When BaPdSb3 (Pm-3m) is calculated with DFT-PBEsol, the unit-cell volume is 148.4 Å³ and the number of atoms in the cell is 5.
When Ir$_{2}$Ag (I4/mmm) is calculated with optB88-vdW, the cell volume is 94.42 Å³, the number of formula units Z is 2 and the volume per atom is 15.74 Å³.
When MnP-type nickel monosilicide is calculated with SevenNet-0 (machine-learned potential), the volume of the conventional unit cell (Z = 4) is 97.47 Å³.
We ran DFT-r2SCAN on Zr$_{6}$RuIn (R$\bar{3}$) and found that its unit-cell volume (hexagonal axes) is 518.8 Å³ and its number of atoms in the cell is 24.
We ran r²SCAN+U+rVV10 on K$_{2}$Mn$_{3}$Br$_{8}$ (R$\bar{3}$m) and found that its conventional cell volume (hexagonal axes, Z = 3) is 1214 Å³.
When Zn$_{3}$PtGa$_{4}$ (P4/mmm) is calculated with DFT-PBEsol, the volume of the unit cell (Z = 1) is 124.8 Å³.
We ran SOGGA on Ta$_{5}$Pd$_{2}$ (I4/mmm) and found that its unit cell volume (14 atoms) is 233.1 Å³.
We ran DFT-PBE on NbW2Mo (Pm) and found that its volume of the conventional unit cell (Z = 1) is 65.65 Å³.
When Ba$_{2}$Bi$_{2}$O$_{5}$ (P2$_{1}$/c) is calculated with DFT-PBE, the unit cell volume is 355.2 Å³, the number of atoms in the cell is 18 and the volume per atom is 19.74 Å³.
We ran PET-MAD-S 1.6 (machine-learned potential) on NaIn2GaF6 (Fm-3m) and found that its cell volume is 594.7 Å³ and its number of formula units Z is 4.
When Ge$_{2}$Sn (I$\bar{4}$m2) is calculated with GFN1-xTB (tight binding), the unit cell volume (12 atoms) is 321.6 Å³.
When KNa$_{2}$Au$_{3}$Se$_{3}$ (P2$_{1}$/m) is calculated with DFT-r2SCAN, the conventional cell volume (Z = 2) is 481.5 Å³ and the volume per atom is 26.75 Å³.
We ran MS-PBEl on VMoIrCu (Pmmm) and found that its cell volume V is 53.81 Å³ and its number of formula units Z is 1.
When C$_{26}$H$_{34}$N$_{2}$O$_{4}$S$_{4}$ (P$\bar{1}$) is calculated with r²SCAN+rVV10, the unit-cell volume is 634.2 Å³ and the number of atoms in the cell is 70.
We ran PET-OMAD-S (machine-learned potential) on TiTaAl$_{2}$ (Pmmm) and found that its cell volume V (Z = 1) is 64.08 Å³.
When In$_{4}$P$_{2}$BiSb (Pmm2) is calculated with DFT-PBEsol, the unit cell volume is 243.5 Å³ and the number of formula units Z is 1.
When BaHfSe$_{3}$ (P6$_{3}$/mmc) is calculated with r²SCAN+rVV10, the unit cell volume (Z = 2) is 280.2 Å³.
We ran DFT-HSE06 on SrCaTiPtO$_{6}$ (I$\bar{4}$) and found that its conventional cell volume (20 atoms) is 232.8 Å³.
We ran DFT-r2SCAN on Ca$_{5}$Rh$_{6}$Sb$_{6}$ (Im$\bar{3}$m) and found that its unit cell volume (Z = 2) is 733.0 Å³.
We ran DFT-PBEsol on half-Heusler UPtSn and found that its volume of the conventional unit cell is 283.3 Å³ and its number of formula units Z is 4.
When In$_{5}$N$_{2}$P$_{2}$As (R3m) is calculated with DFT-r2SCAN, the unit cell volume (hexagonal axes) is 657.4 Å³ and the number of atoms in the cell is 30.
When ScCoAl (Amm2) is calculated with DFT-r2SCAN, the unit cell volume (24 atoms) is 373.2 Å³.
When Nb$_{4}$RuCo$_{4}$Ni (P4/mmm) is calculated with PET-OMat-S (machine-learned potential), the cell volume V (Z = 1) is 141.7 Å³.
When TiSiC2 (Pmc21) is calculated with r²SCAN50, the unit cell volume (Z = 2) is 89.09 Å³.
When LaYSc$_{2}$Au$_{4}$Al$_{4}$ (C2/m) is calculated with vdW-DF2, the unit cell volume is 532.4 Å³ and the number of formula units Z is 2.
We ran DFT-r2SCAN on RbNiCrF$_{6}$ (P4$_{2}$/mmc) and found that its conventional cell volume (18 atoms) is 247.3 Å³.
When In$_{3}$Au$_{5}$Se$_{4}$ (C2/m) is calculated with MACE-MPA-0 (machine-learned potential), the unit cell volume is 668.6 Å³, the number of formula units Z is 2 and the volume per atom is 27.86 Å³.
We ran MACE-MPA-0 (machine-learned potential) on Sr$_{2}$Ag$_{6}$AlGa$_{3}$ (P$\bar{6}$m2) and found that its conventional cell volume is 259.5 Å³ and its number of atoms in the cell is 12.
When PuAlB$_{4}$ (Pbam) is calculated with DFT-r2SCAN, the cell volume V (Z = 4) is 245.8 Å³.
We ran DFT-r2SCAN on Rb$_{2}$CaI$_{3}$Cl (Immm) and found that its unit cell volume (14 atoms) is 614.8 Å³.
We ran DFT-r2SCAN on Hf$_{2}$Zr$_{2}$C$_{3}$O (R$\bar{3}$m) and found that its unit-cell volume (hexagonal axes, Z = 3) is 302.3 Å³ and its volume per atom is 12.60 Å³.
We ran DFT-PBEsol on Y$_{3}$CuPbS$_{7}$ (P6$_{3}$) and found that its volume of the unit cell (24 atoms) is 500.1 Å³.